ZrTi₂N (space group Cmmm) was studied in GGA-PBEsol, where its Poisson's ratio (Hill average) equals 0.245, its longitudinal speed of sound in a polycrystal equals 6.915 km/s, its transverse speed of sound in a polycrystal equals 4.018 km/s and its elastic Debye temperature equals 541.6 K.
Within r²SCAN+rVV10, K₃Er₃NpS₈ (space group R3̄m) is found to have a nearest neighbours (Np–S) of 2.71 Å, a nearest neighbours (Er–S) of 2.72 Å and a nearest neighbours (K–S) of 3.17 Å.
CaCu5-type ThNi₅ was studied in r²SCAN, quasi-harmonic to first order, where its mean linear thermal expansion at 300 K by r2SCAN equals 9.73 10⁻⁶/K, its mean linear thermal expansion from 300 to 1000 K by r2SCAN equals 10.3 10⁻⁶/K, its mean Grüneisen parameter at 300 K by r2SCAN equals 1.71 and its thermal pressure coefficient at 300 K by r2SCAN equals 4.94 MPa/K.
Ca₃CoAl₄O₁₀ (space group Pca2₁) was studied in r²SCAN+U, where its electrons per atom (filled shells, Co 3d) equals 7.2, its band centre from the valence band top (filled shells, Co 3d) equals -2.53 eV, its electrons per atom (filled shells, Al 3p) equals 0.7, its band centre from the valence band top (filled shells, Al 3p) equals -4.27 eV, its electrons per atom (filled shells, O 2p) equals 5.3 and its band centre from the valence band top (filled shells, O 2p) equals -3.20 eV.
the tetragonal zinc tin arsenide (110)/tetragonal silver indium sulfide (110) interface was studied in r²SCAN+rVV10 with HSE06 band edges (remark: not checked against measurements), where its valence offset (film less substrate) equals 0.96 eV and its conduction offset (film less substrate) equals 0.15 eV.
The Mössbauer signal from 121Sb nuclei in Hf₂ZrSb (space group Cmcm) was studied in r²SCAN, where its isomer shift against InSb (Sb) equals 2.40 mm/s, its quadrupole coupling (Sb) equals 1.96 mm/s, its field gradient Vzz (Sb) equals -4.47 ×10²¹ V/m² and its field gradient's asymmetry (Sb) equals 0.23.
Within r²SCAN+rVV10, Sr₂InBi₄ (space group P4̄m2) is found to have a band centre from the Fermi level (filled shells, Bi 6p) of -1.80 eV.
V3Ru5CuGe (space group Cm) was studied in r²SCAN, harmonic, where its top of the phonon spectrum by r2SCAN equals 329 cm⁻¹, its lowest phonon among the waves that double the cell (negative if imaginary) by r2SCAN equals 70 cm⁻¹, its ratio of the lowest phonon gap's upper edge to its lower (1 if there is no gap) by r2SCAN equals 1, its root-mean-square displacement of Ge along one axis at 0 K by r2SCAN equals 0.0361 Å, its mean frequency of Ge's vibrations by r2SCAN equals 200 cm⁻¹ and its mean force constant of Ge by r2SCAN equals 185 N/m.
Within r²SCAN with HSE06 band edges, interstitial nitrogen in Zr₃O₃N₂ (space group Cm) (remark: further charges may be stable) is found to have a transition level above valence band (+3/+1) of 1.32 eV, a transition level below conduction band (+3/+1) of 2.56 eV, a transition level above valence band (+1/0) of 1.41 eV, a transition level below conduction band (+1/0) of 2.47 eV, a transition level above valence band (0/-1) of 1.83 eV and a transition level below conduction band (0/-1) of 2.05 eV.
La₂SF₄ (space group R3̄m) was studied in HSE, where its theoretical least direct gap equals 4.85 eV and its theoretical band gap with spin-orbit coupling equals 4.81 eV.
ZnIn₂Te₄ (zinc indium telluride) (space group I4̄) was studied in r²SCAN and r²SCAN+rVV10 (remark: signs depend on the cell's orientation), where its ions' part of the Pockels coefficient (r63) equals 0.84 pm/V, its ions' part of the Pockels coefficient (r41) equals 0.22 pm/V, its ions' part of the Pockels coefficient (r51) equals 0.35 pm/V and its ions' part of the Pockels coefficient (r13) equals 0.17 pm/V.
Within r²SCAN, BaPdIrO₆ (space group P312) (remark: without LO-TO splitting) is found to have a highest zone-center phonon frequency of 693 cm⁻¹.
Yb₂Pd₃AuSi₄ (space group P4̄m2) was studied in r²SCAN, where its wavelength (dip in reflectance) equals 400 nm and its reflectance (dip in reflectance) equals 32 %.
Au2TeS (space group Cm) was studied in HSE06 + SOC, where its undoped conductivity over relaxation time (300 K) equals 5.1 ×10¹⁸ per Ω m s, its undoped conductivity over relaxation time (600 K) equals 9.2 ×10¹⁸ per Ω m s and its undoped conductivity over relaxation time (900 K) equals 15 ×10¹⁸ per Ω m s.
Within optB88-vdW, WNi3Mg2 (space group P4/mmm) is found to have a theoretical band gap of 0.00 eV.
C₁₆H₁₂Te₂ (space group P2₁) was studied in r²SCAN+D3(BJ), where its volume equals 11.8 Å³ per atom.
Y₃CoB₇ (space group Cmcm) was studied in r²SCAN, where its states at the Fermi level equals 0.22 per eV per atom.
KCaBr3 (space group Cmcm) was studied in HSE, where its longest distance from Ca to its first shell of neighbours equals 2.927 Å.
amorphous Si70Ge20Sr10 oxide was studied in r²SCAN+rVV10 (remark: a learned potential made the glass), where its density equals 2.86 g/cm³.
Within r²SCAN+rVV10, the 121Sb Mössbauer spectrum of SrLa2Sb2 (space group P4/mbm) is found to have an isomer shift against InSb (Sb) of 1.29 mm/s.
Nb2Fe3Sn (space group P63/mmc) was studied in r²SCAN, where its field gradient Vzz (Nb) equals -3.02 ×10²¹ V/m², its field gradient's asymmetry (Nb) equals 0.00, its quadrupole coupling size (Nb) equals 23.4 MHz, its highest NQR line (Nb) equals 3.90 MHz, its field gradient Vzz (Fe) equals -4.28 ×10²¹ V/m² and its field gradient's asymmetry (Fe) equals 0.63.
Within r²SCAN with HSE06 band edges, interstitial silicon in MgSiP₂ (magnesium silicon phosphide) (space group Pna2₁) (under the most favorable growth conditions for the defect) is found to have a formation energy with Fermi level at valence band top (charge +2) of 0.72 eV, a formation energy with Fermi level at valence band top (charge +1) of 2.12 eV, a formation energy with Fermi level at valence band top (charge -1) of 5.12 eV and a formation energy with Fermi level at valence band top (charge -2) of 7.35 eV.
Within r²SCAN, HfCo₄Si₂ (space group P4₂/mnm) is found to have a states at Fermi level with spin-orbit coupling of 0.71 per eV per atom and a cohesive energy with spin-orbit coupling of 5.29 eV/atom.
Within r²SCAN, TaNbRhAu (space group P4mm) is found to have a nearest neighbours (Ta–Rh) of 2.64 Å and a nearest neighbours (Nb–Au) of 2.77 Å.
LuScO₂ (space group R3̄m) was studied in r²SCAN, where its interband ε2 (3 eV) equals 1.2 and its interband ε2 (5 eV) equals 1.7.
Within r²SCAN, LiAgCu₂O₂ (space group Ibam) is found to have a quadrupole coupling size (O) of 0.567 MHz and a highest NQR line (O) of 0.164 MHz.
A missing indium atom in wolframite-type indium niobate was studied in r²SCAN with HSE06 band edges (remark: further charges may be stable), where its unpaired electrons (charge +2) equals 1, its unpaired electrons (charge +1) equals 2 and its unpaired electrons (charge -3) equals 0.00.
Within r²SCAN+rVV10, AgSbI (space group P1̄) is found to have a theoretical band gap of 0.31 eV.
InSbSe₃ (space group Pnma) was studied in r²SCAN+rVV10, where its bulk modulus equals 30 GPa.
Nb₂IrB₂ (space group P4/mbm) was studied in r²SCAN, where its mean Bader charge (Nb) equals 1.38 e, its mean Bader charge (Ir) equals -1.18 e and its mean Bader charge (B) equals -0.79 e.
A substitutional nitrogen impurity at the oxygen site in (H₃O)LiSO₄ (space group Pna2₁) (at (0.01, 0.3, 0.47), Wyckoff 4a) was studied in r²SCAN with HSE06 band edges, where its zero phonon line (electron capture at charge 0) equals 5.47 eV, its relaxation energy (electron capture at charge 0) equals 2.30 eV, its mean phonon energy (electron capture at charge 0) equals 101 meV, its classical barrier to nonradiative capture (electron capture at charge 0) equals 1.09 eV, its emission peak if radiative (electron capture at charge 0) equals 3.17 eV and its emission width at 300 K (electron capture at charge 0) equals 1.16 eV.
Within r²SCAN and r²SCAN+rVV10, AlAsS₄ (space group I222) is found to have a refractive indices for light polarised (along a) of 2.272, a refractive indices for light polarised (along b) of 1.915 and a refractive indices for light polarised (along c) of 2.005.